{"compound": "RbFr3Se2", "space_group": "P-4m2, tetragonal", "method": "r2SCAN+rVV10", "calculated band gap [eV]": 1.5}